{"compound": "RbKO", "space_group": "Pnma", "method": "r2SCAN", "magnetic moment [μB/formula unit]": 0.00}
{"compound": "chromium(II) hydride", "space_group": "Fm-3m, cubic", "method": "r2SCAN", "remark": "not the ground state", "net moment per formula unit [μB]": 3.19}
{"compound": "rubidium lutetium hydride Rb3LuH6", "space_group": "P21/c, monoclinic", "method": "HSE06", "magnetic moment [μB per formula unit]": 0.00}
{"compound": "intermetallic ScCo2Ga", "space_group": "Cmcm, orthorhombic", "method": "r2SCAN", "remark": "another spin order may be lower", "total spin moment [μB per formula unit]": 1.84}
{"compound": "ScNi4Cu", "space_group": "P-6m2", "method": "r2SCAN", "net moment [μB/formula unit]": 1.23}
{"compound": "NiAg2CuO4", "space_group": "P2/m", "method": "HSE06", "magnetic moment per formula unit [μB]": 3.00}
{"compound": "PtRhSe2Cl2", "space_group": "P21/m, monoclinic", "method": "rev-vdW-DF2", "total magnetic moment per formula unit [μB]": 0.00}
{"compound": "intermetallic HfZrIr2", "space_group": "Cmcm, orthorhombic", "method": "r2SCAN", "net magnetic moment [μB/formula unit]": 0.00}
{"compound": "intermetallic Ti2Mn3Al", "space_group": "Cmmm, orthorhombic", "method": "r2SCAN", "remark": "doubtful; another spin order may be lower", "magnetic moment [μB per formula unit]": 5.37}
{"compound": "Tl3CrMoCl9", "space_group": "R3m", "method": "r2SCAN", "total spin moment [μB/formula unit]": 0.00}
{"compound": "monoclinic tantalum(IV) telluride", "space_group": "C2/m, monoclinic", "method": "r2SCAN+rVV10", "total magnetic moment [μB per formula unit]": 0.00}
{"compound": "tricadmium tellurate", "space_group": "R3, rhombohedral", "method": "HSE06", "net moment [μB/formula unit]": 0.00}
{"compound": "cesium lutetium telluride CsLuTe2", "space_group": "P63/mmc, hexagonal", "method": "r2SCAN+rVV10", "magnetic moment per formula unit [μB]": 0.00}
{"compound": "Fe2As2N3Br3", "space_group": "P1, triclinic", "method": "MS0", "magnetic moment per formula unit [μB]": 0.00}
{"compound": "SiAs5", "space_group": "P2/m", "method": "r2SCAN+rVV10", "net moment per formula unit [μB]": 0.00}
{"compound": "lithium aluminum hexafluoride", "space_group": "R3, rhombohedral", "method": "PBE", "total magnetic moment [μB per formula unit]": 0.00}